Calculated properties

r2SCAN+D4 run on C2H5O2N [P3_2] finished: field gradient Vzz at N = 2.65 10²¹ V/m², asymmetry η of the gradient at N = 0.35, frequency of ¹⁴N's highest NQR line = 1.099 MHz